Simulation summary

| compound | symmetry | system | theory | remark | result |
|---|---|---|---|---|---|
| δ-AuSn | P6_3/mmc | (0001) biaxial strain, ε = -2.4% | HSE06 hybrid DFT | - | lowest ω_opt(Γ) (< 0 if imaginary) 61.15 cm⁻¹ |
| TlCaMnBr6 | P-3 | - | r2SCAN+U+rVV10 | - | calculated electronic band gap 0.64 eV |
| Nd3ReO7 | Cmcm | (101) surface, ending in O over O and O, from the bulk band edges | r2SCAN meta-GGA | 4f levels left out | surface electron affinity χ 3.36 eV |
| SnAs2Se4 | Cmcm | - | r2SCAN shifted to the HSE06 gap | - | a-axis refractive index at 589 nm 4.62; refractive index along the b axis at 589 nm 4.99; c-axis refractive index at 589 nm 5.49 |
| CaNi5In | R-3m | - | r2SCAN meta-GGA | - | electric field gradient (EFG) Vzz at indium nuclei -0.99 ×10²¹ V/m²; η of the EFG at In 0.00; magnitude of the In quadrupole coupling constant 18.5 MHz; highest In NQR frequency 3.09 MHz |
| Nb2IrSi2(100) surface | P4/mbm | d_slab = 12.2 Å | r2SCAN meta-GGA | - | surface formation energy 2.43 J/m² |
| sodium niobium oxide | P4mm | - | r2SCAN meta-GGA | doubtful: two programs disagree under PBEsol | lowest ω_opt(Γ) (< 0 if imaginary) 33.94 cm⁻¹ |
| Y31MoAg32 | Im-3m | - | r2SCAN meta-GGA | - | net magnetization 0.04 μ_B/atom |
| Bi6Cr2O15 | Ccc2 | - | r2SCAN meta-GGA | - | me* 4.90 m_e |
| In3Al5As8 | Pm | - | AMSET (on r2SCAN's bands) | - | electron mobility μn in the solar cell 902.0 cm² V⁻¹ s⁻¹; μh in the photovoltaic cell 167.8 cm² V⁻¹ s⁻¹ |
| In4Sb2S3 | P-3m1 | - | rVV10 | - | heat of formation -0.28 eV per atom |
| Sr4Sb2N | - | (100) slab, ~10 Å thick, indexed on the ordered crystal's axes | BEEF-vdW | - | electron work function 3.76 eV |
| C5H6AgClN4O6 | P-1 | - | r2SCAN+rVV10 | - | N 2p orbital occupancy per atom 3.3; N 2p-band center vs. VBM (occupied states) -5.05 eV; H 1s orbital occupancy per atom 0.5; H 1s-band center vs. VBM (occupied states) -7.23 eV; Cl 3p orbital occupancy per atom 1.4; Cl 3p-band center vs. VBM (occupied states) -8.55 eV |
| Y2HfN3 | Immm | - | r2SCAN meta-GGA | - | calculated E_gap with SO coupling 0.00 eV |
| Co2Ni7(10-10) surface | P-31m | outermost layer a half-occupied layer of Ni, subsurface CoNi2 | r2SCAN meta-GGA | - | magnetic moment within the atomic spheres of the uppermost Ni atoms 0.87 μB; magnetic moment within the atomic spheres of the uppermost Co atoms 2.06 μB |
| Sr2SnS3 | Immm | - | HSE06 hybrid DFT | - | calculated electronic band gap 2.06 eV |
| CsNaMoBr6 | P312 | - | r2SCAN+U+rVV10 | - | magnetic moment on the molybdenum atom 1.62 μB |
| TiCuZn6 | Amm2 | - | r2SCAN meta-GGA | - | magnitude of the Cu quadrupole coupling constant 7.09 MHz; highest Cu NQR frequency 3.57 MHz |
| MgZnS2 | P3m1 | - | HSE06 hybrid DFT | - | heat of formation -1.19 eV per atom |
| Mg5Zn4 | C2/m | - | r2SCAN meta-GGA | - | DOS at the Fermi level 0.33 per eV per atom |
| nickel(100) contact to monolayer bismuth telluride | - | - | r2SCAN+rVV10 | the sheet didn't stay whole | work of separation without relaxation 2.65 J/m²; interface distance d 1.97 angstrom; work function Φ of the contact 5.06 eV; vacuum level shift on adding the 2D layer -0.509 eV |
| Zr3Pd2 | P4/mbm | - | r2SCAN meta-GGA | - | R(450 nm) 47 %; R(550 nm) 58 %; R(633 nm) 61 %; R(650 nm) 61 % |
| La12Co6Ag | Im-3 | - | r2SCAN meta-GGA | - | Ag 4d orbital occupancy per atom 9.8; DOS-weighted average of E − EF over occupied Ag 4d states -4.54 eV |
| monoclinic benzene (C6H6) | - | - | mBEEF | - | calculated electronic band gap 4.73 eV |